With HSE06+D3, we obtain for Bi2SF4 [R-3m, no. 166] a calculated min. direct gap of 3.67 eV, a ρ of 8.52 g/cm³ and an energy relative to competing phases of 79 meV atom⁻¹. With HSE06, we obtain for Li2HfO3 [C2/c, no. 15] a calculated min. direct gap of 6.10 eV. With HSE06, we obtain for In2GaAs3 [Cmc21, no. 36] a calculated min. direct gap of 0.74 eV and a calculated fundamental gap including spin–orbit effects of 0.62 eV. Calculations on NbSiO4 [I41/amd, no. 141] with HSE06 yield a calculated min. direct gap of 2.58 eV. Calculations on BaAgAuS2 [Cmme, no. 67] with HSE06 yield a calculated min. direct gap of 1.56 eV, a calculated fundamental gap including spin–orbit effects of 1.47 eV and a calculated min. direct gap (incl. SOC) of 1.47 eV. With HSE06, we obtain for Lu6IrO12 [R-3, no. 148] a calculated min. direct gap of 2.00 eV. With HSE06, we obtain for NaCu3Se2 [C2/m, no. 12] a calculated min. direct gap of 0.90 eV, a ρ of 5.48 g/cm³ and an energy relative to competing phases of -11 meV atom⁻¹. Calculations on Ag4CuF6 [P4/mnc, no. 128] with r2SCAN+U yield a calculated min. direct gap of 1.07 eV. Calculations on PbCdF4 [P4/mmm] with HSE06 yield a calculated min. direct gap of 5.25 eV, a calculated fundamental gap including spin–orbit effects of 4.43 eV and a calculated min. direct gap (incl. SOC) of 5.11 eV. Calculations on NaAgFeBr5 [C2/c] with HSE06 yield a calculated min. direct gap of 1.61 eV. Calculations on C17H14CoN2O4 [P-1] with HSE06 yield a calculated min. direct gap of 3.22 eV. Calculations on CdInBr2F [P21/m, no. 11] with HSE06 yield a calculated min. direct gap of 3.47 eV and a calculated fundamental gap including spin–orbit effects of 3.13 eV.